Compound  Symmetry  System  Theory  Remark  Result
GaAl2P3  #156  temperature: 300  Boltzmann equation in PET-MAD, on a structure that the potential relaxed and DFT didn't  -  mean lattice thermal conductivity at 300 K by the Boltzmann equation in a learned potential 49.39 W/(m K); lattice thermal conductivity in its best direction at 300 K by the Boltzmann equation in a learned potential 56.13 W/(m K); lattice thermal conductivity in its worst direction at 300 K by the Boltzmann equation in a learned potential 35.91 W/(m K); ratio of the best direction's lattice thermal conductivity to the worst's at 300 K by the Boltzmann equation in a learned potential 1.56; mean lattice thermal conductivity with one isotope of each element at 300 K by the Boltzmann equation in a learned potential 50.47 W/(m K); mean width of the phonons, as a share of their frequency, at 300 K by the Boltzmann equation in a learned potential 0.46 %
MgAl2SiN4  #31  temperature: 300  Boltzmann equation in PET-MAD, on a structure that the potential relaxed and DFT didn't  -  mean lattice thermal conductivity at 300 K by the Boltzmann equation in a learned potential 91.80 W/(m K); lattice thermal conductivity in its best direction at 300 K by the Boltzmann equation in a learned potential 94.09 W/(m K); lattice thermal conductivity in its worst direction at 300 K by the Boltzmann equation in a learned potential 89.40 W/(m K); ratio of the best direction's lattice thermal conductivity to the worst's at 300 K by the Boltzmann equation in a learned potential 1.05; mean lattice thermal conductivity with one isotope of each element at 300 K by the Boltzmann equation in a learned potential 95.52 W/(m K); mean width of the phonons, as a share of their frequency, at 300 K by the Boltzmann equation in a learned potential 0.31 %
Zn2Al2SnAs4Se  #119  temperature: 300  Boltzmann equation in PET-MAD, on a structure that the potential relaxed and DFT didn't  -  mean lattice thermal conductivity at 300 K by the Boltzmann equation in a learned potential 15.33 W/(m K); lattice thermal conductivity in its best direction at 300 K by the Boltzmann equation in a learned potential 17.79 W/(m K); lattice thermal conductivity in its worst direction at 300 K by the Boltzmann equation in a learned potential 10.42 W/(m K); ratio of the best direction's lattice thermal conductivity to the worst's at 300 K by the Boltzmann equation in a learned potential 1.71; mean lattice thermal conductivity with one isotope of each element at 300 K by the Boltzmann equation in a learned potential 15.97 W/(m K); mean width of the phonons, as a share of their frequency, at 300 K by the Boltzmann equation in a learned potential 0.69 %
CaBeF4  #88  temperature: 300  Boltzmann equation in PET-MAD, on a structure that the potential relaxed and DFT didn't  -  mean lattice thermal conductivity at 300 K by the Boltzmann equation in a learned potential 5.15 W/(m K); lattice thermal conductivity in its best direction at 300 K by the Boltzmann equation in a learned potential 5.86 W/(m K); lattice thermal conductivity in its worst direction at 300 K by the Boltzmann equation in a learned potential 3.72 W/(m K); ratio of the best direction's lattice thermal conductivity to the worst's at 300 K by the Boltzmann equation in a learned potential 1.58; mean lattice thermal conductivity with one isotope of each element at 300 K by the Boltzmann equation in a learned potential 5.16 W/(m K); mean width of the phonons, as a share of their frequency, at 300 K by the Boltzmann equation in a learned potential 2.14 %
Ca2FeH6  #225  temperature: 300  Boltzmann equation in PET-MAD, on a structure that the potential relaxed and DFT didn't  -  mean lattice thermal conductivity at 300 K by the Boltzmann equation in a learned potential 28.60 W/(m K); lattice thermal conductivity in its best direction at 300 K by the Boltzmann equation in a learned potential 28.60 W/(m K); lattice thermal conductivity in its worst direction at 300 K by the Boltzmann equation in a learned potential 28.60 W/(m K); ratio of the best direction's lattice thermal conductivity to the worst's at 300 K by the Boltzmann equation in a learned potential 1.00; mean lattice thermal conductivity with one isotope of each element at 300 K by the Boltzmann equation in a learned potential 31.42 W/(m K); mean width of the phonons, as a share of their frequency, at 300 K by the Boltzmann equation in a learned potential 1.50 %
Cs2AgCdGaSe4  Pbcn  temperature: 300  Boltzmann equation in PET-MAD, on a structure that the potential relaxed and DFT didn't  -  mean lattice thermal conductivity at 300 K by the Boltzmann equation in a learned potential 0.46 W/(m K); lattice thermal conductivity in its best direction at 300 K by the Boltzmann equation in a learned potential 0.50 W/(m K); lattice thermal conductivity in its worst direction at 300 K by the Boltzmann equation in a learned potential 0.42 W/(m K); ratio of the best direction's lattice thermal conductivity to the worst's at 300 K by the Boltzmann equation in a learned potential 1.18; mean lattice thermal conductivity with one isotope of each element at 300 K by the Boltzmann equation in a learned potential 0.47 W/(m K); mean width of the phonons, as a share of their frequency, at 300 K by the Boltzmann equation in a learned potential 5.33 %
KRu4Sb9Te3  #146  temperature: 300, grain: 50  Boltzmann equation in PET-MAD, on a structure that the potential relaxed and DFT didn't  -  mean lattice thermal conductivity at 300 K by the Boltzmann equation in a learned potential 7.17 W/(m K); lattice thermal conductivity in its best direction at 300 K by the Boltzmann equation in a learned potential 7.67 W/(m K); lattice thermal conductivity in its worst direction at 300 K by the Boltzmann equation in a learned potential 6.92 W/(m K); ratio of the best direction's lattice thermal conductivity to the worst's at 300 K by the Boltzmann equation in a learned potential 1.11; mean lattice thermal conductivity with one isotope of each element at 300 K by the Boltzmann equation in a learned potential 7.28 W/(m K); mean width of the phonons, as a share of their frequency, at 300 K by the Boltzmann equation in a learned potential 0.50 %
ZnGa2GeN4  #31  temperature: 300  Boltzmann equation in PET-MAD, on a structure that the potential relaxed and DFT didn't  -  mean lattice thermal conductivity at 300 K by the Boltzmann equation in a learned potential 93.04 W/(m K); lattice thermal conductivity in its best direction at 300 K by the Boltzmann equation in a learned potential 96.22 W/(m K); lattice thermal conductivity in its worst direction at 300 K by the Boltzmann equation in a learned potential 90.75 W/(m K); ratio of the best direction's lattice thermal conductivity to the worst's at 300 K by the Boltzmann equation in a learned potential 1.06; mean lattice thermal conductivity with one isotope of each element at 300 K by the Boltzmann equation in a learned potential 101.95 W/(m K); mean width of the phonons, as a share of their frequency, at 300 K by the Boltzmann equation in a learned potential 0.45 %
double perovskite Ba2CoReO6  -  temperature: 300  Boltzmann equation in PET-OMat, on a structure that the potential relaxed and DFT didn't  without scattering by spins  mean lattice thermal conductivity at 300 K by the Boltzmann equation in a learned potential 4.36 W/(m K); lattice thermal conductivity in its best direction at 300 K by the Boltzmann equation in a learned potential 4.36 W/(m K); lattice thermal conductivity in its worst direction at 300 K by the Boltzmann equation in a learned potential 4.36 W/(m K); ratio of the best direction's lattice thermal conductivity to the worst's at 300 K by the Boltzmann equation in a learned potential 1.00; mean lattice thermal conductivity with one isotope of each element at 300 K by the Boltzmann equation in a learned potential 4.38 W/(m K); lattice thermal conductivity along a at 300 K by the Boltzmann equation in a learned potential 4.36 W/(m K)
NaIrSe2  #166  temperature: 300  Boltzmann equation in PET-MAD, on a structure that the potential relaxed and DFT didn't  -  mean lattice thermal conductivity at 300 K by the Boltzmann equation in a learned potential 5.06 W/(m K); lattice thermal conductivity in its best direction at 300 K by the Boltzmann equation in a learned potential 6.84 W/(m K); lattice thermal conductivity in its worst direction at 300 K by the Boltzmann equation in a learned potential 1.51 W/(m K); ratio of the best direction's lattice thermal conductivity to the worst's at 300 K by the Boltzmann equation in a learned potential 4.52; mean lattice thermal conductivity with one isotope of each element at 300 K by the Boltzmann equation in a learned potential 5.11 W/(m K); mean width of the phonons, as a share of their frequency, at 300 K by the Boltzmann equation in a learned potential 1.96 %
α-MnMoO4  -  temperature: 300, grain: 20  Boltzmann equation in PET-OMat, on a structure that the potential relaxed and DFT didn't  without scattering by spins  mean lattice thermal conductivity at 300 K by the Boltzmann equation in a learned potential 1.33 W/(m K); lattice thermal conductivity in its best direction at 300 K by the Boltzmann equation in a learned potential 1.53 W/(m K); lattice thermal conductivity in its worst direction at 300 K by the Boltzmann equation in a learned potential 1.11 W/(m K); ratio of the best direction's lattice thermal conductivity to the worst's at 300 K by the Boltzmann equation in a learned potential 1.37; mean lattice thermal conductivity with one isotope of each element at 300 K by the Boltzmann equation in a learned potential 1.34 W/(m K); lattice thermal conductivity along a at 300 K by the Boltzmann equation in a learned potential 1.40 W/(m K)
LaOS  Cmce  temperature: 300  Boltzmann equation in PET-MAD, on a structure that the potential relaxed and DFT didn't  -  mean lattice thermal conductivity at 300 K by the Boltzmann equation in a learned potential 7.32 W/(m K); lattice thermal conductivity in its best direction at 300 K by the Boltzmann equation in a learned potential 8.53 W/(m K); lattice thermal conductivity in its worst direction at 300 K by the Boltzmann equation in a learned potential 5.10 W/(m K); ratio of the best direction's lattice thermal conductivity to the worst's at 300 K by the Boltzmann equation in a learned potential 1.67; mean lattice thermal conductivity with one isotope of each element at 300 K by the Boltzmann equation in a learned potential 7.34 W/(m K); mean width of the phonons, as a share of their frequency, at 300 K by the Boltzmann equation in a learned potential 1.91 %
CaPdO2  #12  temperature: 300  Boltzmann equation in PET-MAD, on a structure that the potential relaxed and DFT didn't  -  mean lattice thermal conductivity at 300 K by the Boltzmann equation in a learned potential 22.11 W/(m K); lattice thermal conductivity in its best direction at 300 K by the Boltzmann equation in a learned potential 37.33 W/(m K); lattice thermal conductivity in its worst direction at 300 K by the Boltzmann equation in a learned potential 10.23 W/(m K); ratio of the best direction's lattice thermal conductivity to the worst's at 300 K by the Boltzmann equation in a learned potential 3.65; mean lattice thermal conductivity with one isotope of each element at 300 K by the Boltzmann equation in a learned potential 22.91 W/(m K); mean width of the phonons, as a share of their frequency, at 300 K by the Boltzmann equation in a learned potential 1.29 %
Zn4BiSb7  #4  temperature: 300  Boltzmann equation in PET-MAD, on a structure that the potential relaxed and DFT didn't  -  mean lattice thermal conductivity at 300 K by the Boltzmann equation in a learned potential 4.35 W/(m K); lattice thermal conductivity in its best direction at 300 K by the Boltzmann equation in a learned potential 4.81 W/(m K); lattice thermal conductivity in its worst direction at 300 K by the Boltzmann equation in a learned potential 3.51 W/(m K); ratio of the best direction's lattice thermal conductivity to the worst's at 300 K by the Boltzmann equation in a learned potential 1.37; mean lattice thermal conductivity with one isotope of each element at 300 K by the Boltzmann equation in a learned potential 4.38 W/(m K); mean width of the phonons, as a share of their frequency, at 300 K by the Boltzmann equation in a learned potential 0.92 %
CuPdO2  #53  temperature: 300  Boltzmann equation in PET-OMat, on a structure that the potential relaxed and DFT didn't  without scattering by spins  mean lattice thermal conductivity at 300 K by the Boltzmann equation in a learned potential 35.04 W/(m K); lattice thermal conductivity in its best direction at 300 K by the Boltzmann equation in a learned potential 38.90 W/(m K); lattice thermal conductivity in its worst direction at 300 K by the Boltzmann equation in a learned potential 30.23 W/(m K); ratio of the best direction's lattice thermal conductivity to the worst's at 300 K by the Boltzmann equation in a learned potential 1.29; mean lattice thermal conductivity with one isotope of each element at 300 K by the Boltzmann equation in a learned potential 36.58 W/(m K); lattice thermal conductivity along a at 300 K by the Boltzmann equation in a learned potential 38.90 W/(m K)